Simulation summary

With r2SCAN + SOC, we obtain for electrons in the conduction band of Zn2Si2As3P (space group C2, no. 5) a largest ratio of power factor to scattering time at room temperature of 11 ×10¹⁰ W/(m K² s), a largest ratio of power factor to scattering time at 600 K of 35 ×10¹⁰ W/(m K² s) and a largest ratio of power factor to scattering time at 900 K of 72 ×10¹⁰ W/(m K² s).

Calculations on hole transport in AsOF (space group Cc, no. 9) with r2SCAN + SOC yield a largest ratio of power factor to scattering time at room temperature of 13 ×10¹⁰ W/(m K² s), a largest ratio of power factor to scattering time at 600 K of 25 ×10¹⁰ W/(m K² s) and a largest ratio of power factor to scattering time at 900 K of 36 ×10¹⁰ W/(m K² s).

With HSE06, we obtain for electrons in the conduction band of RhPrGe3 (space group I4mm, no. 107) a largest ratio of power factor to scattering time at room temperature of 0.0043 ×10¹⁰ W/(m K² s), a largest ratio of power factor to scattering time at 600 K of 0.00034 ×10¹⁰ W/(m K² s) and a largest ratio of power factor to scattering time at 900 K of 0.016 ×10¹⁰ W/(m K² s).

Calculations on electrons in BaReH9 (space group P63/mmc) with r2SCAN + SOC yield a largest ratio of power factor to scattering time at 900 K of 33 ×10¹⁰ W/(m K² s).

With r2SCAN + SOC, we obtain for hole transport in CdAg2SiTeS3 (space group Cm, no. 8) (remark: The undoped crystal's own electrons and holes change the coefficient by 10 μV/K or more up to 10¹⁸ per cm³ at 900 K, and the second set's often at heavier doping and lower temperature too. Those values hang on the gap, and on giving electrons and holes the same relaxation time. r2SCAN usually makes a gap too narrow. HSE06 gives these bands a gap of 1.49 eV) a largest ratio of power factor to scattering time at room temperature of 12 ×10¹⁰ W/(m K² s), a largest ratio of power factor to scattering time at 600 K of 28 ×10¹⁰ W/(m K² s) and a largest ratio of power factor to scattering time at 900 K of 38 ×10¹⁰ W/(m K² s).

With HSE06 + SOC, we obtain for electrons in the conduction band of RhZrP (space group Pnma, no. 62) a largest ratio of power factor to scattering time at room temperature of 6.1 ×10¹⁰ W/(m K² s), a largest ratio of power factor to scattering time at 600 K of 13 ×10¹⁰ W/(m K² s) and a largest ratio of power factor to scattering time at 900 K of 17 ×10¹⁰ W/(m K² s).

With HSE06 + SOC, we obtain for hole transport in stannite ZnCu2SiTe4 a largest ratio of power factor to scattering time at room temperature of 5.1 ×10¹⁰ W/(m K² s), a largest ratio of power factor to scattering time at 600 K of 17 ×10¹⁰ W/(m K² s) and a largest ratio of power factor to scattering time at 900 K of 37 ×10¹⁰ W/(m K² s).

With HSE06 + SOC, we obtain for hole transport in IrPTe (space group P213, no. 198) a largest ratio of power factor to scattering time at room temperature of 17 ×10¹⁰ W/(m K² s), a largest ratio of power factor to scattering time at 600 K of 46 ×10¹⁰ W/(m K² s) and a largest ratio of power factor to scattering time at 900 K of 67 ×10¹⁰ W/(m K² s).

With HSE06 + SOC, we obtain for hole transport in SnMgBaSb2 (space group Cmc21, no. 36) a largest ratio of power factor to scattering time at room temperature of 0.12 ×10¹⁰ W/(m K² s), a largest ratio of power factor to scattering time at 600 K of 1.4 ×10¹⁰ W/(m K² s) and a largest ratio of power factor to scattering time at 900 K of 4.6 ×10¹⁰ W/(m K² s).

With r2SCAN + SOC, we obtain for electrons in KYTe2 (space group R-3m) a largest ratio of power factor to scattering time at room temperature of 14 ×10¹⁰ W/(m K² s), a largest ratio of power factor to scattering time at 600 K of 37 ×10¹⁰ W/(m K² s) and a largest ratio of power factor to scattering time at 900 K of 64 ×10¹⁰ W/(m K² s).

With r2SCAN + SOC, we obtain for electrons in the conduction band of ZrBiO4 (space group P-1, no. 2) a largest ratio of power factor to scattering time at room temperature of 4.5 ×10¹⁰ W/(m K² s), a largest ratio of power factor to scattering time at 600 K of 10 ×10¹⁰ W/(m K² s) and a largest ratio of power factor to scattering time at 900 K of 14 ×10¹⁰ W/(m K² s).

Calculations on hole transport in In4CdP4S (space group R3m, no. 160) with r2SCAN + SOC (remark: The undoped crystal's own electrons and holes change the coefficient by 10 μV/K or more up to 10¹⁸ per cm³ at 900 K, and the second set's often at heavier doping and lower temperature too. Those values hang on the gap, and on giving electrons and holes the same relaxation time. r2SCAN usually makes a gap too narrow. HSE06 gives these bands a gap of 1.28 eV) yield a largest ratio of power factor to scattering time at room temperature of 5.3 ×10¹⁰ W/(m K² s) and a largest ratio of power factor to scattering time at 600 K of 12 ×10¹⁰ W/(m K² s).